{"formula": "cubic Co2Pd2O7", "sg": "Fd-3m, cubic", "xc": "r²SCAN+U", "rms displacement along one axis at 298 K (Co) [Å]": 0.073, "rms displacement along one axis at 298 K (Pd) [Å]": 0.052, "rms displacement along one axis at 298 K (O) [Å]": 0.078}
{"formula": "η-TiNi3", "sg": "P63/mmc, hexagonal", "case": "at 300 K", "xc": "DFT-r2SCAN", "cubic forces at classical thermal displacements percent of harmonic": 14, "four phonon percent of heat carrying phonons scattering": 8, "tunnelling percent of conductivity": 4}
{"formula": "tetragonal YTiZrIr2", "sg": "I-4m2, tetragonal", "xc": "TM", "volume [Å³ per atom]": 20.4}
{"formula": "Na3UCl7", "sg": "P1", "xc": "r²SCAN+U", "mean electron effective mass [electron masses]": 39.00}